{"formula": "CsSrPSe4", "sg": "P2_1/m", "xc": "r2SCAN+rVV10", "main component Vzz of the EFG tensor at Cs [×10²¹ V/m²]": 5.98, "cesium electric field gradient (EFG) asymmetry parameter": 0.96, "Cs quadrupolar coupling constant CQ (absolute value) [MHz]": 0.496, "highest pure quadrupole resonance frequency of cesium [MHz]": 0.096, "main component Vzz of the EFG tensor at Sr [×10²¹ V/m²]": -3.31, "strontium electric field gradient (EFG) asymmetry parameter": 0.62}
{"formula": "La2NiPtSi4", "sg": "Amm2", "xc": "r2SCAN", "main component Vzz of the EFG tensor at Ni [×10²¹ V/m²]": -0.08, "Ni quadrupolar coupling constant CQ (absolute value) [MHz]": 0.329, "highest pure quadrupole resonance frequency of nickel [MHz]": 0.165}
{"formula": "ZrCo6Ga5", "sg": "Cmmm", "xc": "r2SCAN", "main component Vzz of the EFG tensor at Zr [×10²¹ V/m²]": 0.50, "zirconium electric field gradient (EFG) asymmetry parameter": 0.33, "Zr quadrupolar coupling constant CQ (absolute value) [MHz]": 2.13, "highest pure quadrupole resonance frequency of zirconium [MHz]": 0.626}
{"formula": "Ni3Zn2Si", "sg": "Cmmm", "xc": "r2SCAN", "main component Vzz of the EFG tensor at Si [×10²¹ V/m²]": -0.37, "silicon electric field gradient (EFG) asymmetry parameter": 0.49}
{"formula": "NaCuUS3", "sg": "Cmcm", "xc": "r2SCAN", "main component Vzz of the EFG tensor at Na [×10²¹ V/m²]": -0.27, "sodium electric field gradient (EFG) asymmetry parameter": 0.93, "Na quadrupolar coupling constant CQ (absolute value) [MHz]": 0.676, "highest pure quadrupole resonance frequency of sodium [MHz]": 0.384, "main component Vzz of the EFG tensor at Cu [×10²¹ V/m²]": 0.58, "copper electric field gradient (EFG) asymmetry parameter": 0.13}
{"formula": "Sc3Ir3Ge2Si", "sg": "P-62m", "xc": "r2SCAN", "main component Vzz of the EFG tensor at Sc [×10²¹ V/m²]": -1.04, "scandium electric field gradient (EFG) asymmetry parameter": 0.08, "Sc quadrupolar coupling constant CQ (absolute value) [MHz]": 5.53, "highest pure quadrupole resonance frequency of scandium [MHz]": 1.18, "main component Vzz of the EFG tensor at Ge [×10²¹ V/m²]": -5.03, "germanium electric field gradient (EFG) asymmetry parameter": 0.00}
{"formula": "Sc3Pd2Al3Si", "sg": "P-62m", "xc": "r2SCAN", "main component Vzz of the EFG tensor at Si [×10²¹ V/m²]": 0.73, "silicon electric field gradient (EFG) asymmetry parameter": 0.00}
{"formula": "Ba8RuAg2", "sg": "C2/m", "xc": "r2SCAN+rVV10", "main component Vzz of the EFG tensor at Ru [×10²¹ V/m²]": -1.70, "ruthenium electric field gradient (EFG) asymmetry parameter": 0.09, "Ru quadrupolar coupling constant CQ (absolute value) [MHz]": 19.0, "highest pure quadrupole resonance frequency of ruthenium [MHz]": 5.68, "main component Vzz of the EFG tensor at Ag [×10²¹ V/m²]": 6.62, "silver electric field gradient (EFG) asymmetry parameter": 0.01}